According to SCAN+rVV10, La6AsP2Te3 (P-1) has a DOS near EF (about ±0.4 eV) of 0.400 states/eV per atom.
According to r2SCAN, Ca2IrPt3Sn4 (P-4m2) has a closest Pt–Sn contact distance of 2.60 Å, a closest Ir–Sn contact distance of 2.65 Å and a closest Ca–Sn contact distance of 3.35 Å.